Simulation summary

HfGeO4 (space group I41/a) by PBE → unit-cell volume (Z = 4) 255.4 Å³, volume per atom 10.64 Å³
AlB2 (space group P6/mmm) by BEEF-vdW → unit-cell volume 25.58 Å³, number of formula units Z 1